Calculated properties

compound & symmetry & case & functional & remark & result \\
\hline
Ca2Y2In3 & R-3m, rhombohedral & - & r²SCAN & - & interband part of Im ε(ω) at a photon energy of 3 eV 11; interband part of Im ε(ω) at a photon energy of 5 eV 4.5 \\
Ta2V3 & Fmmm, orthorhombic & under 12 GPa pressure & HSE06 & - & lowest optical phonon frequency at Γ (imaginary shown as negative) 59.93 cm^-1 \\
Cr3NAs & I4/mcm & (100) surface, 5.3 Å film & r²SCAN & doubtful: the cells may be in different spin or electronic states, so their differences needn't come from the stated change & N(E) within ~0.2 eV of EF 0.243 states/eV per atom; spin polarisation near the Fermi level 98.51 %; maximum atom-resolved spin moment 2.790 μB \\
Rb2ZnSeS & P2_1/m, monoclinic & - & r2SCAN+rVV10 & - & mean atomic volume 32 Å^3/atom \\
SrB2O4 & Pccn & - & r2SCAN0 & - & electronic dielectric constant 2.59; min ω_opt(Γ) 50 cm^-1; wavenumber of the highest vibrational mode at the Brillouin zone center with TO–LO splitting 1471 cm^-1 \\
KFeSe2 & C2/c, monoclinic & at T = 300 K & r2SCAN+rVV10 & - & lattice thermal conductivity κL 1.2 W/m-K; lattice thermal conductivity κ_pure of isotopically pure material 1.2 W/m-K; lattice thermal conductivity at a grain size of 100 nm 1.0 W/m-K; lattice component of thermal diffusivity 0.83 mm²/s; ρc_v 1.46 MJ/(m³ K); heat-capacity-weighted mean anharmonic linewidth relative to frequency (%) 3.3 \\
HfAu2Zn3 & P6/mmm, hexagonal & - & r²SCAN & - & hyperbolic spectral bandwidth Δ(ħω) 0.00 eV; mean imaginary dielectric constant ε₂ due to interband transitions at wavelengths of 800 to 2500 nm 37 \\
GdSiO & R-3m & 155Gd Mössbauer spectrum & r²SCAN & - & Gd isomer shift relative to the SmPd3 source 0.51 mm/s; nuclear quadrupole coupling constant of gadolinium 2.19 mm/s; electric field gradient (EFG) Vzz at gadolinium nuclei 4.98 ×10²¹ V/m²; EFG asymmetry parameter η at the Gd site 0.01 \\
BaNb4O6(100)/copper germanide (001) interface & - & - & r2SCAN+rVV10 & - & ideal work of separation (W_sep) 2.21 J/m^2; shortest film–substrate distance 2.62 Å; work function of BaNb4O6 minus that of Cu3Ge -1.31 eV \\
Fe3Co2As4 & P42/m & - & r²SCAN & - & largest site-resolved magnetic moment 3.01 μB; saturation magnetic polarisation Js 0.86 T; absolute value of the spin polarization at EF 3 %; energy advantage of parallel spin alignment over the best alternative arrangement 10 meV per magnetic atom \\
CuPt-ordered GaAlAs2 & - & valence-band holes & HSE06+SOC & - & Seebeck coefficient α for a doping density of 1e+18/cm³ at 900 K 643 uV/K; Seebeck coefficient α for a doping density of 1e+19/cm³ at 900 K 446 uV/K; Seebeck coefficient α for a doping density of 1e+20/cm³ at 900 K 258 uV/K; Seebeck coefficient α for a doping density of 1e+21/cm³ at 900 K 114 uV/K \\
Y4Ni2Zn5 & P2/m, monoclinic & - & r²SCAN & - & mean atomic volume 20 Å^3/atom \\
KMoH2Cl8 & P-1, triclinic & - & r2SCAN+U+rVV10 & - & minimum hydrogen–chlorine bond distance d_min 1.31 Å; minimum molybdenum–chlorine bond distance d_min 2.28 Å; minimum potassium–chlorine bond distance d_min 3.11 Å \\
Pt8NiPd & P4/m, tetragonal & +1.6% isotropic strain within the (001) plane & PBEsol & - & net magnetization 0.1 μB/atom \\
Cd on GaAs(001) & - & - & r²SCAN & - & interface energy E_int 0.58 J/m^2 \\
Co2Pt3Ni2 & I4mm & +1.2% uniaxial strain along [110] & PBEsol & - & theoretical band-gap energy 0.0 eV \\